Computed values

Calculations on Pm-3m VIr3(100) on I4/mcm Ba3TiS5(001) with r2SCAN+rVV10 (remark: this method failed a lab check: work of separation) yield a work of separation W$_{sep}$ of 1.66 J/m2. With DFT-r2SCAN, we obtain for ZrLi$_{2}$As$_{2}$ (space group P$\bar{3}$m1) a real permittivity ε′ at 633 nm of 2.7 and an imaginary part of the dielectric function at 633 nm of 18. Calculations on Pd$_{4}$SrO$_{8}$ (space group R$\bar{3}$m) (absolute temperature 300 K) with DFT-r2SCAN yield a lattice thermal conductivity κ$_{L}$ of 8.9 W m-1 K-1, an isotopically pure lattice thermal conductivity of 9.0 W m-1 K-1, a lattice thermal conductivity including grain-boundary scattering (100 nm grains) of 6.4 W m-1 K-1, a lattice component of thermal diffusivity of 4.2 mm²/s, a volumetric heat capacity at constant volume of 2.09 MJ/(m³ K) and a heat-capacity-weighted phonon–phonon linewidth in per cent of frequency of 1.4. Calculations on ZnAg$_{3}$Ca (space group I4mm) with DFT-r2SCAN yield a Ca-3d N(E$_{F}$) per eV per Ca atom of 0.49, an Ag-4d N(E$_{F}$) per eV per Ag atom of 0.040 and a Zn-3d N(E$_{F}$) per eV per Zn atom of 0.006. Calculations on a-HfTiO$_{x}$ (Hf:Ti = 90:10) with DFT-r2SCAN (remark: a learned potential made the glass) yield a total dielectric constant (electronic + ionic) of 20.447. Calculations on Bi$_{2}$GaRh$_{4}$Mn$_{2}$ (space group Cmcm) with DFT-r2SCAN yield a bulk modulus of 77 GPa. With DFT-r2SCAN, we obtain for Y3Co2In (space group P4/mmm) a V$_{zz}$ at the Co nucleus of 1.59 ×10²¹ V/m², an EFG asymmetry parameter η at the Co site of 0.00, a magnitude of e²qQ/h at the Co site of 16.1 MHz, a position of the highest-frequency peak in the cobalt NQR spectrum of 3.45 MHz, a V$_{zz}$ at the In nucleus of -9.13 ×10²¹ V/m² and an EFG asymmetry parameter η at the In site of 0.00. Calculations on K$_{2}$SiCl$_{6}$ (space group Fm$\bar{3}$m) (constrained to the Rb$_{2}$SiCl$_{6}$ lattice) with DFT-PBEsol yield a mean clamped-ion dielectric constant of 2.765, a directionally averaged long-wavelength refractive index of 1.663 and a birefringence Δn (n$_{e}$ − n$_{o}$) of 0.000. With DFT-HSE06, we obtain for SnMgBa$_{2}$ (space group Fm$\bar{3}$m) a calculated band gap of 0.00 eV. With r2SCAN shifted to the HSE06 gap, we obtain for Ra2CePdO6 (space group Fm-3m) a direct absorption onset at α = 10 μm⁻¹ of 3.62 eV, an α$_{direct}$ at λ = 589 nm of 0.00 per μm and an ideal PCE at 0.5 μm absorber thickness (direct transitions only) of 2.6 %. With DFT-r2SCAN, we obtain for Sn4SSeTe2 (space group Cmmm) (in the Ge4SSeTe2 lattice) a calculated band gap of 0.00 eV. Calculations on the (101) surface of Ba3Ti2O6 (space group I4/mmm) (3.9 Å film) with DFT-HSE06 yield a calculated band gap of 0.00 eV.